1. FeVMoO7 (P-1), at 300 K: r²SCAN+U C_V 2.12 MJ/(m³ K)
2. NaYP2O7 (sodium yttrium diphosphate) (#4), temperature: 300 K: r²SCAN C_V 2.00 MJ/(m³ K)